Cs2TcI4Br2 [C2/m]
functional: HSE06
calculated band gap: 1.9 eV

Cu3Mg2SbO6 [R-3c], -0.8% (10-10) biaxial strain
functional: N12-SX
calculated band gap: 2.6 eV

Ir2CaSi2 [I4/mmm]
functional: HSE06
calculated band gap: 0.0 eV

AlRu2Mo [P4/mmm], (110) surface, thickness t = 4.2 Å
functional: HSE06
calculated band gap: 0.0 eV

SnMg [Pm-3m]
functional: GGA-PBEsol
calculated band gap: 0.0 eV

LaNiIr [P-6m2]
functional: r²SCAN
calculated band gap: 0.0 eV

AlGa4P4As [Imm2]
functional: LDA
calculated band gap: 1.3 eV

AgInxGa1−xTe2 (x = 0.35) [I-42d], random mixed crystal
functional: HSE06
calculated band gap: 1.1 eV